Computed values

With HSE06, we obtain for PdSbAs (P213) a theoretical Eg of 0.00 eV.

With HSE06, we obtain for Tl2CuBrCl3 (Immm, No. 71) a theoretical Eg of 0.21 eV.

Calculations on Ag3AsSe4 (P-43m, No. 215) (-2.4% equibiaxial strain in (111)) with MGGAC yield a theoretical Eg of 0.00 eV.

Calculations on Ga2Sb4N3P3 (P3m1, No. 156) with r²SCAN+rVV10 yield a theoretical Eg of 0.00 eV.

Calculations on Sr2AgCd (Amm2, No. 38) with HSE06 yield a theoretical Eg of 0.00 eV.

Calculations on KV2O5 (P4/n) with r²SCAN+U yield a theoretical Eg of 1.86 eV.

With OFR2, we obtain for HfTi2Pt4Sb4 (Aem2, No. 39) a theoretical Eg of 0.89 eV.

With r2SCAN, we obtain for ZrMoCN (P31m) a theoretical Eg of 0.00 eV.

Calculations on a (100) film of VWRu (about 8 Å thick) with LDA yield a theoretical Eg of 0.00 eV.

With r²SCAN+rVV10, we obtain for La5SnBi2 (Pbam, No. 55) a theoretical Eg of 0.00 eV.

Calculations on Pb3TiO6 (Cmc21, No. 36) with HSE06 yield a theoretical Eg of 1.96 eV.

With r²SCAN+rVV10, we obtain for Hf2MoO7 (P-1, No. 2) a theoretical Eg of 2.23 eV.

Calculations on Ti6NbCN6 (R3m, No. 160) with r2SCAN yield a theoretical Eg of 0.00 eV.

Calculations on La3Zn2In2 (C2/m, No. 12) with r2SCAN yield a theoretical Eg of 0.00 eV.

Calculations on Sc2Rh4ZnSn (R-3m) with r²SCAN+rVV10 yield a theoretical Eg of 0.00 eV.

With LDA, we obtain for LaRuGeN (P4/nmm, No. 129) a theoretical Eg of 0.00 eV.

Calculations on RbCeCl5 (C2/c, No. 15) with HSE06 yield a theoretical Eg of 2.95 eV.

Calculations on CuAlF5 (Immm, No. 71) with HSE06 yield a theoretical Eg of 4.76 eV.

With r2SCAN, we obtain for Cu2Au3Zn4 (Immm, No. 71) a theoretical Eg of 0.00 eV.

Calculations on Mn2Fe2Ni (I4mm) with r²SCAN+rVV10 yield a theoretical Eg of 0.00 eV.

With HSE06, we obtain for C14H36Cd2Cl8N6 (P-1, No. 2) a theoretical Eg of 4.98 eV.

With r²SCAN+rVV10, we obtain for ordered Rb1.5Na0.5PuSe3 (C2/m, No. 12) a theoretical Eg of 0.61 eV.

With r2SCAN, we obtain for Fe2VAl (R3m) a theoretical Eg of 0.27 eV.

Calculations on SiC (Pnnm, No. 58) with GLLB-SC yield a theoretical Eg of 0.71 eV. Measurements on SiC (6H, P63mc) find a band gap of 3.05 eV (298 K).

With r2SCAN, we obtain for Sr2Pd4Bi3As (P-4m2, No. 115) a theoretical Eg of 0.00 eV.

Calculations on Sc2VO5 (Pna21) with HSE06 yield a theoretical Eg of 2.42 eV.

With HSE06, we obtain for the (110) surface of Ta8Au (I4/mmm) (6.8 Å film) a theoretical Eg of 0.00 eV.

Calculations on Ca2LaPd (Pnma, No. 62) with r2SCAN yield a theoretical Eg of 0.00 eV.

With HSE06, we obtain for Sc2RuGeSi (C2/m, No. 12) a theoretical Eg of 0.00 eV.

With r2SCAN, we obtain for SbB2O4F (P32, No. 145) a theoretical Eg of 4.82 eV.

Calculations on Ba4NbAs4 (P42/nmc) with HSE06 yield a theoretical Eg of 0.00 eV.

With HSE06, we obtain for NiAs-type BaO a theoretical Eg of 3.80 eV. In experiments on BaO (cubic, Fm-3m), the band gap is 3.8 eV (300 K).